crystal & space group & method & result \\
\hline
B$_{3}$AlP$_{2}$As$_{2}$ & Cm, no. 8 & PET-OMat-S (machine-learned potential) & volume of the unit cell 239.1 Å³; number of atoms in the cell 16; volume per atom 14.94 Å³ \\
CaLa & P4/nmm & MACE-MPA-0 (machine-learned potential) & unit-cell volume (Z = 2) 158.9 Å³ \\
LiCo$_{2}$Si & Fm$\bar{3}$m, no. 225 & HSE06 & unit cell volume 155.8 Å³; number of atoms in the cell 16; volume per atom 9.737 Å³ \\
LuCuSb$_{2}$ & P4/nmm, no. 129 & r2SCAN & cell volume 175.8 Å³; number of formula units Z 2 \\
Pb$_{3}$ZnS$_{4}$ & P$\bar{4}$3m, no. 215 & r2SCAN & cell volume (Z = 1) 247.9 Å³ \\
TiZnAl & P$\bar{6}$m2, no. 187 & r2SCAN & unit cell volume (3 atoms) 45.98 Å³ \\
La3NiGa5 & P-62m & PET-OMat-S (machine-learned potential) & unit cell volume 201.0 Å³; number of formula units Z 1 \\
Ti6AgSn2 & P-62m & MACE-MPA-0 (machine-learned potential) & volume of the unit cell (9 atoms) 164.7 Å³ \\
PbCaTi$_{2}$O$_{6}$ & I$\bar{4}$2m, no. 121 & SevenNet-0 (machine-learned potential) & cell volume (Z = 2) 240.5 Å³ \\
CdIn2SnAs4 & I-42m & HSEsol & volume of the conventional unit cell (16 atoms) 441.4 Å³ \\
ZnSe & Fm$\bar{3}$m, no. 225 & LDA & unit cell volume (Z = 4) 143.3 Å³; volume per atom 17.91 Å³ \\
Hf$_{3}$Cu$_{4}$Ga$_{2}$ & C2/m, no. 12 & r2SCAN & cell volume (18 atoms) 282.8 Å³ \\
ZnZrF$_{6}$ & R$\bar{3}$, no. 148 & HISS & unit cell volume (hexagonal axes, 24 atoms) 390.4 Å³ \\
MnSn & P2$_{1}$3, no. 198 & HISS & volume of the unit cell (Z = 4) 174.1 Å³ \\
Cs$_{2}$AgGaCl$_{6}$ & Fm$\bar{3}$m, no. 225 & SevenNet-0 (machine-learned potential) & unit cell volume (40 atoms) 1137 Å³; volume per atom 28.44 Å³ \\
NbMnGa & I4mm, no. 107 & PET-OMat-S (machine-learned potential) & unit cell volume 88.96 Å³; number of atoms in the cell 6; volume per atom 14.83 Å³ \\
TiPdPt$_{2}$Si$_{3}$Ge & Pm, no. 6 & PET-OMAD-S (machine-learned potential) & unit cell volume (Z = 1) 122.1 Å³ \\
Nb$_{5}$Cu & Cmmm, no. 65 & r²SCAN+rVV10 & unit-cell volume 202.4 Å³; number of atoms in the cell 12 \\
PbCuF$_{4}$ & I4/mcm, no. 140 & PBEsol & unit cell volume (Z = 4) 350.4 Å³; volume per atom 14.60 Å³ \\
SrZn$_{2}$P$_{2}$ & P$\bar{3}$m1, no. 164 & PBEsol & conventional cell volume 99.63 Å³; number of atoms in the cell 5 \\
Mg$_{10}$SSe$_{8}$Te & Cm, no. 8 & PBEsol & unit-cell volume (40 atoms) 1056 Å³; volume per atom 26.40 Å³ \\
Bi$_{4}$O$_{4}$TeS & Cmmm, no. 65 & r²SCAN+rVV10 & cell volume V (Z = 2) 377.1 Å³ \\
YScNb$_{2}$O$_{8}$ & P2, no. 3 & r2SCAN & unit cell volume (12 atoms) 144.3 Å³ \\
Ca4PSbO & I4mm & PBEsol & unit cell volume 324.7 Å³; number of formula units Z 2; volume per atom 23.19 Å³ \\
CaZn2In2 & I4/mmm & r2SCAN & volume of the conventional unit cell (10 atoms) 223.0 Å³ \\
Hf2WCN2 & P3m1, trigonal & PBE & unit cell volume 69.18 Å³; number of formula units Z 1; volume per atom 11.53 Å³ \\
Sr$_{2}$Zr$_{2}$O$_{3}$S$_{3}$ & Pmmm, no. 47 & PBE & volume of the unit cell 198.7 Å³; number of formula units Z 1 \\
TiMnRhIr & F$\bar{4}$3m, no. 216 & r2SCAN & unit-cell volume (Z = 4) 230.6 Å³; volume per atom 14.41 Å³ \\
akimotoite (MgSiO$_{3}$) & R$\bar{3}$, no. 148 & PET-OMat-S (machine-learned potential) & cell volume V (hexagonal axes) 272.1 Å³; number of formula units Z 6 \\
LiVP$_{2}$O$_{7}$ & P2$_{1}$, no. 4 & PBE+U & cell volume (22 atoms) 271.9 Å³; volume per atom 12.36 Å³ \\
CdHg$_{3}$BeSe$_{5}$ & Imm2, no. 44 & PET-MAD-S 1.6 (machine-learned potential) & cell volume V (Z = 2) 532.6 Å³ \\
CrCu$_{3}$Al$_{2}$ & Cmmm, no. 65 & PBEsol & unit cell volume (12 atoms) 154.3 Å³ \\